Simulation summary

## Li$_3$O(NO$_3$) (space group P6$_3$/mmc)
r2SCAN+rVV10 results
total spin moment per formula unit: 0.00 μB

## V3As2O8 (space group P-1)
PBE+U results
net moment per formula unit: 0.00 μB

## KCo$_2$F$_7$ (space group P2$_1$/c)
DFT-r2SCAN results
total magnetic moment: 0.00 μB/formula unit

## TiNiB$_2$ (space group Pnma)
DFT-PBE results
net magnetisation per formula unit: 0.00 μ_B